| Formula | Symmetry | Functional | Remark | Result | experimental value |
|---|---|---|---|---|---|
| LaTaON2 | Fmmm | r2SCAN | - | energy above hull (E_hull) 50 meV atom⁻¹; cohesive energy (E_coh) 7.06 eV per atom; crystal density 9.20 g/cm³; formation enthalpy with spin-orbit coupling -2.198 eV per atom | - |
| LiSiB6 | Cmce, #64 | r2SCAN | - | energy above hull (E_hull) 0.0 meV atom⁻¹; cohesive energy (E_coh) 5.65 eV per atom; crystal density 2.35 g/cm³ | - |
| C13H13N3O4 | Pc, #7 | r2SCAN+rVV10 | - | energy above hull (E_hull) 269 meV atom⁻¹; cohesive energy (E_coh) 4.95 eV per atom; crystal density 1.54 g/cm³ | - |
| ZnMnTi2O6 | R3 | r2SCAN+U | - | energy above hull (E_hull) 9 meV atom⁻¹; crystal density 4.88 g/cm³ | - |
| C22H22O4 | P-1, #2 | r2SCAN+rVV10 | - | energy above hull (E_hull) 182 meV atom⁻¹; cohesive energy (E_coh) 5.02 eV per atom; crystal density 1.39 g/cm³ | - |
| Ti2LaSrO6 | Pc, #7 | r2SCAN+U | - | energy above hull (E_hull) 4 meV atom⁻¹; crystal density 5.68 g/cm³ | - |
| YRhH6 | R-3m | r2SCAN | - | energy above hull (E_hull) 0.0 meV atom⁻¹; cohesive energy (E_coh) 3.40 eV per atom; crystal density 5.00 g/cm³ | - |
| Gd2H2BrCl3 | P3m1 | r2SCAN+rVV10 | - | energy above hull (E_hull) 0.0 meV atom⁻¹; cohesive energy (E_coh) 4.33 eV per atom; crystal density 5.05 g/cm³ | - |
| NbRb2F7 | C2/c, #15 | r2SCAN | - | energy above hull (E_hull) 25 meV atom⁻¹; cohesive energy (E_coh) 4.76 eV per atom; crystal density 3.85 g/cm³ | - |
| AgRbO2 | Cmcm, #63 | r2SCAN | - | energy above hull (E_hull) 0.0 meV atom⁻¹; cohesive energy (E_coh) 3.08 eV per atom; crystal density 4.42 g/cm³ | - |
| KSrAsCl6 | P312 | r2SCAN+rVV10 | - | energy above hull (E_hull) 85 meV atom⁻¹; cohesive energy (E_coh) 3.35 eV per atom; crystal density 2.51 g/cm³ | - |
| C8H13NO3 | P-1, #2 | r2SCAN+rVV10 | - | energy above hull (E_hull) 205 meV atom⁻¹; cohesive energy (E_coh) 4.51 eV per atom; crystal density 1.41 g/cm³ | - |
| KCoB4O6F3 | P21/c | r2SCAN+U | - | energy above hull (E_hull) 0.0 meV atom⁻¹; crystal density 3.23 g/cm³ | - |
| Fr2NaDyI6 | Fm-3m | r2SCAN+rVV10 | 4f levels left out | energy above hull (E_hull) 3 meV atom⁻¹; crystal density 5.19 g/cm³; formation enthalpy with spin-orbit coupling -1.650 eV per atom | - |
| Na2DyWO4(PO4) | Ibca | r2SCAN | 4f levels left out | energy above hull (E_hull) 24 meV atom⁻¹; crystal density 4.90 g/cm³; formation enthalpy with spin-orbit coupling -2.760 eV per atom | - |
| NpNaTe2O8 | P-1, #2 | r2SCAN | - | energy above hull (E_hull) 82 meV atom⁻¹; cohesive energy (E_coh) 4.53 eV per atom; crystal density 5.68 g/cm³; formation enthalpy with spin-orbit coupling -1.822 eV per atom | - |
| BaRb3Cs3I8 | R-3m, #166 | r2SCAN+rVV10 | - | energy above hull (E_hull) 45 meV atom⁻¹; cohesive energy (E_coh) 3.03 eV per atom; crystal density 3.60 g/cm³; formation enthalpy with spin-orbit coupling -1.770 eV per atom | - |
| Pa2CaSe6 | C2/m, #12 | r2SCAN+rVV10 | - | energy above hull (E_hull) 61 meV atom⁻¹; cohesive energy (E_coh) 5.19 eV per atom; crystal density 5.49 g/cm³; formation enthalpy with spin-orbit coupling -1.640 eV per atom | - |
| Cs3B12H12Br | R-3m, #166 | r2SCAN | - | energy above hull (E_hull) 0.0 meV atom⁻¹; cohesive energy (E_coh) 4.32 eV per atom; crystal density 2.74 g/cm³ | - |
| LiTl2PbBr5 | Cmc21 | r2SCAN+rVV10 | - | energy above hull (E_hull) 17 meV atom⁻¹; cohesive energy (E_coh) 3.03 eV per atom; crystal density 6.05 g/cm³; formation enthalpy with spin-orbit coupling -1.085 eV per atom | - |
| CaSbF5 | C2/c | r2SCAN | - | energy above hull (E_hull) 80 meV atom⁻¹; cohesive energy (E_coh) 4.45 eV per atom; crystal density 3.39 g/cm³; formation enthalpy with spin-orbit coupling -3.150 eV per atom | - |
| monoclinic tungsten trioxide | P2_1/c, #14 | r2SCAN | - | energy above hull (E_hull) 0.0 meV atom⁻¹; cohesive energy (E_coh) 6.44 eV per atom; crystal density 7.18 g/cm³; formation enthalpy with spin-orbit coupling -2.298 eV per atom | cohesive energy = 2439.8 kJ/mol (atomisation enthalpy at 298 K), density = 7.16 g/cm³, formation enthalpy = -200.8 kcal/mol (yellow, 298 K) |
| sodium perchlorate | Pnma, #62 | r2SCAN | - | energy above hull (E_hull) 83 meV atom⁻¹; cohesive energy (E_coh) 2.92 eV per atom; crystal density 2.67 g/cm³ | NaClO4 (Cmcm): cohesive energy = 2.818 eV per atom, density = 2.52 g/cm³ (298 K) |
| C5H4O2N2 | P2_1, #4 | r2SCAN+rVV10 | - | energy above hull (E_hull) 244 meV atom⁻¹; cohesive energy (E_coh) 5.14 eV per atom; crystal density 1.70 g/cm³ | - |